DFT results

Formula; Space group; Theory; Result
AgAu₄Bi; P6/mmm, No. 191; r2SCAN meta-GGA; "E_above_hull 109 meV/atom; cohesive energy 3.08 eV per atom; N(E_F) 0.33 per eV per atom; Sommerfeld parameter γ from the bare DOS at E_F 4.68 mJ/(mol K²); density ρ 15.46 g cm⁻³; ΔH_f (incl. SOC) 0.110 eV per atom"
SrCo6O11; P63/mmc; r²SCAN+U; "C_V,m at 50 K 27 J/(mol K); C_V,m at 100 K 94 J/(mol K); C_V,m at 200 K 229 J/(mol K); C_V,m at 298 K 313 J/(mol K); C_V,m at 600 K 407 J/(mol K); C_V,m at 1000 K 432 J/(mol K)"
CoO₁₀P₂V₂; P2₁/c, No. 14; r²SCAN+U; "phonon entropy S_ph(50 K) 10 J/(mol K); phonon entropy S_ph(100 K) 48 J/(mol K); phonon entropy S_ph(200 K) 146 J/(mol K); phonon entropy S_ph(298 K) 232 J/(mol K); phonon entropy S_ph(600 K) 435 J/(mol K); phonon entropy S_ph(1000 K) 610 J/(mol K)"
SnF4; I4/mmm; r²SCAN+rVV10; "C_V,m at 50 K 22.0 J/(mol K); C_V,m at 100 K 55.5 J/(mol K); C_V,m at 200 K 87.5 J/(mol K); C_V,m at 298 K 102.5 J/(mol K); C_V,m at 600 K 118.0 J/(mol K); C_V,m at 1000 K 122.0 J/(mol K)"